Computed values

* inverse perovskite Sc₃InN: r2SCAN colour CIELAB (L*) 74, colour CIELAB (a*) 4, colour CIELAB (b*) -6, colour CIELAB (C*) 7
* intermetallic SrCaAgIn (F4̄3m): r2SCAN colour CIELAB (L*) 72, colour CIELAB (a*) -8, colour CIELAB (b*) -8, colour CIELAB (C*) 11
* intermetallic TiCuGa (P6₃/mmc): r2SCAN colour CIELAB (L*) 75, colour CIELAB (a*) 1, colour CIELAB (b*) 5, colour CIELAB (C*) 5
* MgZrCoRh (P4mm): r2SCAN colour CIELAB (L*) 75, colour CIELAB (a*) 1, colour CIELAB (b*) 1, colour CIELAB (C*) 2